Calculated properties

| formula | symmetry | theory | 50 K vibrational entropy [J/(mol K)] | 100 K vibrational entropy [J/(mol K)] | 200 K vibrational entropy [J/(mol K)] | 298 K vibrational entropy [J/(mol K)] | 600 K vibrational entropy [J/(mol K)] | 1000 K vibrational entropy [J/(mol K)] |
|---|---|---|---|---|---|---|---|---|
| YAg$_{2}$F$_{5}$ | #62 | DFT-r2SCAN | 36.0 | 95.2 | 192.8 | 261.6 | 393.6 | 494.4 |
| Sr$_{2}$CaF$_{6}$ | #71 | DFT-r2SCAN | 12.6 | 56.7 | 156.6 | 232.2 | 380.7 | 493.2 |